{"compound": "tetragonal YZnAsO", "space_group": "P4/nmm, tetragonal", "method": "r2SCAN", "Y c-axis RMS displacement at 298 K [angstrom]": 0.084, "√⟨u_⊥c²⟩ of Y at 298 K [angstrom]": 0.077, "Zn c-axis RMS displacement at 298 K [angstrom]": 0.121, "√⟨u_⊥c²⟩ of Zn at 298 K [angstrom]": 0.101, "As c-axis RMS displacement at 298 K [angstrom]": 0.091, "√⟨u_⊥c²⟩ of As at 298 K [angstrom]": 0.097}
{"compound": "monoclinic Ca2RhSbO6", "space_group": "P2_1/c, monoclinic", "method": "r2SCAN", "rms displacement of Sb along the a axis at 298 K [angstrom]": 0.053, "u_rms(Sb) along b at 298 K [angstrom]": 0.052, "Sb c-axis RMS displacement at 298 K [angstrom]": 0.053, "rms displacement of O along the a axis at 298 K [angstrom]": 0.078, "u_rms(O) along b at 298 K [angstrom]": 0.079, "O c-axis RMS displacement at 298 K [angstrom]": 0.081}
{"compound": "hexagonal Nd3NiGaS7", "space_group": "P6_3, hexagonal", "method": "r2SCAN", "Nd c-axis RMS displacement at 298 K [angstrom]": 0.095, "√⟨u_⊥c²⟩ of Nd at 298 K [angstrom]": 0.090, "Ni c-axis RMS displacement at 298 K [angstrom]": 0.098, "√⟨u_⊥c²⟩ of Ni at 298 K [angstrom]": 0.094, "Ga c-axis RMS displacement at 298 K [angstrom]": 0.080, "√⟨u_⊥c²⟩ of Ga at 298 K [angstrom]": 0.096}
{"compound": "hexagonal Tl3Ga9O2S13", "space_group": "P-6, hexagonal", "method": "r2SCAN", "Tl c-axis RMS displacement at 298 K [angstrom]": 0.205, "√⟨u_⊥c²⟩ of Tl at 298 K [angstrom]": 0.264, "Ga c-axis RMS displacement at 298 K [angstrom]": 0.101, "√⟨u_⊥c²⟩ of Ga at 298 K [angstrom]": 0.104, "O c-axis RMS displacement at 298 K [angstrom]": 0.132, "√⟨u_⊥c²⟩ of O at 298 K [angstrom]": 0.097}
{"compound": "monoclinic CaLaMgAl2Si3O12(OH)", "space_group": "P2_1/m, monoclinic", "method": "r2SCAN", "rms displacement of O along the a axis at 298 K [angstrom]": 0.076, "u_rms(O) along b at 298 K [angstrom]": 0.080, "O c-axis RMS displacement at 298 K [angstrom]": 0.078}
{"compound": "monoclinic InAl2P3", "space_group": "Cc, monoclinic", "method": "r2SCAN", "rms displacement of In along the a axis at 298 K [angstrom]": 0.093, "u_rms(In) along b at 298 K [angstrom]": 0.093, "In c-axis RMS displacement at 298 K [angstrom]": 0.095, "rms displacement of Al along the a axis at 298 K [angstrom]": 0.087, "u_rms(Al) along b at 298 K [angstrom]": 0.087, "Al c-axis RMS displacement at 298 K [angstrom]": 0.088}
{"compound": "orthorhombic Y3MnO6", "space_group": "Cmc2_1, orthorhombic", "method": "r2SCAN+U", "rms displacement of O along the a axis at 298 K [angstrom]": 0.089, "u_rms(O) along b at 298 K [angstrom]": 0.078, "O c-axis RMS displacement at 298 K [angstrom]": 0.076}
{"compound": "V2WO6", "space_group": "P42/mnm", "method": "r2SCAN+U", "V c-axis RMS displacement at 298 K [angstrom]": 0.055, "√⟨u_⊥c²⟩ of V at 298 K [angstrom]": 0.065, "W c-axis RMS displacement at 298 K [angstrom]": 0.056, "√⟨u_⊥c²⟩ of W at 298 K [angstrom]": 0.060, "O c-axis RMS displacement at 298 K [angstrom]": 0.070, "√⟨u_⊥c²⟩ of O at 298 K [angstrom]": 0.075}
{"compound": "BiAlCl6", "space_group": "P21/c", "method": "r2SCAN+rVV10", "rms displacement of Cl along the a axis at 298 K [angstrom]": 0.189, "u_rms(Cl) along b at 298 K [angstrom]": 0.164, "Cl c-axis RMS displacement at 298 K [angstrom]": 0.205}
{"compound": "rhombohedral Zn2GaSbO6", "space_group": "R3, rhombohedral", "method": "r2SCAN", "O c-axis RMS displacement at 298 K [angstrom]": 0.080, "√⟨u_⊥c²⟩ of O at 298 K [angstrom]": 0.070}
{"compound": "ZnP", "space_group": "P-1", "method": "r2SCAN", "rms displacement of Zn along the a axis at 298 K [angstrom]": 0.105, "u_rms(Zn) along b at 298 K [angstrom]": 0.108, "Zn c-axis RMS displacement at 298 K [angstrom]": 0.145, "rms displacement of P along the a axis at 298 K [angstrom]": 0.097, "u_rms(P) along b at 298 K [angstrom]": 0.102, "P c-axis RMS displacement at 298 K [angstrom]": 0.103}
{"compound": "tetragonal Ta4Rh5Sb5", "space_group": "I-4, tetragonal", "method": "r2SCAN", "Ta c-axis RMS displacement at 298 K [angstrom]": 0.059, "√⟨u_⊥c²⟩ of Ta at 298 K [angstrom]": 0.060, "Rh c-axis RMS displacement at 298 K [angstrom]": 0.063, "√⟨u_⊥c²⟩ of Rh at 298 K [angstrom]": 0.063, "Sb c-axis RMS displacement at 298 K [angstrom]": 0.067, "√⟨u_⊥c²⟩ of Sb at 298 K [angstrom]": 0.067}
{"compound": "tetragonal CrSnAsO6", "space_group": "P4_2nm, tetragonal", "method": "r2SCAN+U", "Cr c-axis RMS displacement at 298 K [angstrom]": 0.047, "√⟨u_⊥c²⟩ of Cr at 298 K [angstrom]": 0.054, "Sn c-axis RMS displacement at 298 K [angstrom]": 0.046, "√⟨u_⊥c²⟩ of Sn at 298 K [angstrom]": 0.054, "As c-axis RMS displacement at 298 K [angstrom]": 0.044, "√⟨u_⊥c²⟩ of As at 298 K [angstrom]": 0.051}
{"compound": "trigonal ZnCrTeO6", "space_group": "P-31c, trigonal", "method": "r2SCAN", "O c-axis RMS displacement at 298 K [angstrom]": 0.077, "√⟨u_⊥c²⟩ of O at 298 K [angstrom]": 0.074}
{"compound": "tetragonal CsAgF3", "space_group": "I4/mcm, tetragonal", "method": "r2SCAN", "Cs c-axis RMS displacement at 298 K [angstrom]": 0.122, "√⟨u_⊥c²⟩ of Cs at 298 K [angstrom]": 0.128, "Ag c-axis RMS displacement at 298 K [angstrom]": 0.085, "√⟨u_⊥c²⟩ of Ag at 298 K [angstrom]": 0.100, "F c-axis RMS displacement at 298 K [angstrom]": 0.132, "√⟨u_⊥c²⟩ of F at 298 K [angstrom]": 0.139}
{"compound": "Ca2Si9B36C", "space_group": "Cm", "method": "r2SCAN", "rms displacement of Ca along the a axis at 298 K [angstrom]": 0.076, "u_rms(Ca) along b at 298 K [angstrom]": 0.077, "Ca c-axis RMS displacement at 298 K [angstrom]": 0.073, "rms displacement of Si along the a axis at 298 K [angstrom]": 0.060, "u_rms(Si) along b at 298 K [angstrom]": 0.062, "Si c-axis RMS displacement at 298 K [angstrom]": 0.061}
{"compound": "triclinic NiSb2F12", "space_group": "P-1, triclinic", "method": "r2SCAN+U+rVV10", "rms displacement of Ni along the a axis at 298 K [angstrom]": 0.096, "u_rms(Ni) along b at 298 K [angstrom]": 0.089, "Ni c-axis RMS displacement at 298 K [angstrom]": 0.100, "rms displacement of Sb along the a axis at 298 K [angstrom]": 0.095, "u_rms(Sb) along b at 298 K [angstrom]": 0.088, "Sb c-axis RMS displacement at 298 K [angstrom]": 0.097}
{"compound": "fluorcaphite (SrCa4(PO4)3F)", "method": "r2SCAN", "O c-axis RMS displacement at 298 K [angstrom]": 0.096, "√⟨u_⊥c²⟩ of O at 298 K [angstrom]": 0.102, "F c-axis RMS displacement at 298 K [angstrom]": 0.165, "√⟨u_⊥c²⟩ of F at 298 K [angstrom]": 0.097}
{"compound": "brownmillerite Ca2FeAlO5", "method": "r2SCAN+U", "rms displacement of Ca along the a axis at 298 K [angstrom]": 0.075, "u_rms(Ca) along b at 298 K [angstrom]": 0.079, "Ca c-axis RMS displacement at 298 K [angstrom]": 0.100, "rms displacement of Fe along the a axis at 298 K [angstrom]": 0.095, "u_rms(Fe) along b at 298 K [angstrom]": 0.057, "Fe c-axis RMS displacement at 298 K [angstrom]": 0.058}
{"compound": "trigonal BaSr2O3", "space_group": "P-3m1, trigonal", "method": "r2SCAN", "Ba c-axis RMS displacement at 298 K [angstrom]": 0.091, "√⟨u_⊥c²⟩ of Ba at 298 K [angstrom]": 0.087, "Sr c-axis RMS displacement at 298 K [angstrom]": 0.080, "√⟨u_⊥c²⟩ of Sr at 298 K [angstrom]": 0.082, "O c-axis RMS displacement at 298 K [angstrom]": 0.096, "√⟨u_⊥c²⟩ of O at 298 K [angstrom]": 0.096}
{"compound": "Sr5V3O12Br", "space_group": "P63/m", "method": "r2SCAN", "Br c-axis RMS displacement at 298 K [angstrom]": 0.115, "√⟨u_⊥c²⟩ of Br at 298 K [angstrom]": 0.113}
{"compound": "tetragonal HfTiSi2O8", "space_group": "I-4m2, tetragonal", "method": "r2SCAN", "O c-axis RMS displacement at 298 K [angstrom]": 0.065, "√⟨u_⊥c²⟩ of O at 298 K [angstrom]": 0.077}
{"compound": "tetragonal Zn2SiSe4", "space_group": "I-42m, tetragonal", "method": "r2SCAN", "Zn c-axis RMS displacement at 298 K [angstrom]": 0.117, "√⟨u_⊥c²⟩ of Zn at 298 K [angstrom]": 0.112, "Si c-axis RMS displacement at 298 K [angstrom]": 0.088, "√⟨u_⊥c²⟩ of Si at 298 K [angstrom]": 0.098, "Se c-axis RMS displacement at 298 K [angstrom]": 0.105, "√⟨u_⊥c²⟩ of Se at 298 K [angstrom]": 0.099}
{"compound": "monoclinic Na3LiZnTeO6", "space_group": "C2, monoclinic", "method": "r2SCAN", "rms displacement of Na along the a axis at 298 K [angstrom]": 0.110, "u_rms(Na) along b at 298 K [angstrom]": 0.097, "Na c-axis RMS displacement at 298 K [angstrom]": 0.102, "rms displacement of Li along the a axis at 298 K [angstrom]": 0.118, "u_rms(Li) along b at 298 K [angstrom]": 0.115, "Li c-axis RMS displacement at 298 K [angstrom]": 0.125}
{"compound": "tetragonal FeScTeO6", "space_group": "P4_2nm, tetragonal", "method": "r2SCAN+U", "O c-axis RMS displacement at 298 K [angstrom]": 0.066, "√⟨u_⊥c²⟩ of O at 298 K [angstrom]": 0.078}
{"compound": "tetragonal Mg2SnSiAs4", "space_group": "I-4, tetragonal", "method": "r2SCAN+rVV10", "As c-axis RMS displacement at 298 K [angstrom]": 0.104, "√⟨u_⊥c²⟩ of As at 298 K [angstrom]": 0.099}
{"compound": "rhombohedral CaSb2Te4", "space_group": "R-3m, rhombohedral", "method": "r2SCAN+rVV10", "Ca c-axis RMS displacement at 298 K [angstrom]": 0.114, "√⟨u_⊥c²⟩ of Ca at 298 K [angstrom]": 0.105, "Sb c-axis RMS displacement at 298 K [angstrom]": 0.136, "√⟨u_⊥c²⟩ of Sb at 298 K [angstrom]": 0.112, "Te c-axis RMS displacement at 298 K [angstrom]": 0.115, "√⟨u_⊥c²⟩ of Te at 298 K [angstrom]": 0.102}
{"compound": "tetragonal AgCuAl2Se4", "space_group": "I-42m, tetragonal", "method": "r2SCAN", "Se c-axis RMS displacement at 298 K [angstrom]": 0.103, "√⟨u_⊥c²⟩ of Se at 298 K [angstrom]": 0.108}
{"compound": "ZnIn2O4", "space_group": "Pnma", "method": "r2SCAN", "rms displacement of O along the a axis at 298 K [angstrom]": 0.080, "u_rms(O) along b at 298 K [angstrom]": 0.086, "O c-axis RMS displacement at 298 K [angstrom]": 0.095}
{"compound": "tetragonal SrS3", "space_group": "P-42_1m, tetragonal", "method": "r2SCAN", "Sr c-axis RMS displacement at 298 K [angstrom]": 0.102, "√⟨u_⊥c²⟩ of Sr at 298 K [angstrom]": 0.130, "S c-axis RMS displacement at 298 K [angstrom]": 0.117, "√⟨u_⊥c²⟩ of S at 298 K [angstrom]": 0.106}
{"compound": "tetragonal ThOTe", "space_group": "P4/nmm, tetragonal", "method": "r2SCAN+rVV10", "Th c-axis RMS displacement at 298 K [angstrom]": 0.080, "√⟨u_⊥c²⟩ of Th at 298 K [angstrom]": 0.063, "O c-axis RMS displacement at 298 K [angstrom]": 0.085, "√⟨u_⊥c²⟩ of O at 298 K [angstrom]": 0.080, "Te c-axis RMS displacement at 298 K [angstrom]": 0.083, "√⟨u_⊥c²⟩ of Te at 298 K [angstrom]": 0.075}
{"compound": "stannite Cu2CdSnS4", "method": "r2SCAN", "Cu c-axis RMS displacement at 298 K [angstrom]": 0.140, "√⟨u_⊥c²⟩ of Cu at 298 K [angstrom]": 0.132, "Cd c-axis RMS displacement at 298 K [angstrom]": 0.128, "√⟨u_⊥c²⟩ of Cd at 298 K [angstrom]": 0.118, "Sn c-axis RMS displacement at 298 K [angstrom]": 0.095, "√⟨u_⊥c²⟩ of Sn at 298 K [angstrom]": 0.095}